Simulation summary

| compound | symmetry | method | remark | magnetic moment [μB/formula unit] |
|---|---|---|---|---|
| CaDy3Ni6P6O2 | No. 51 | r²SCAN | 4f moments left out | 0.00 |
| HfPdCuIn | No. 216 | r²SCAN | - | 0.00 |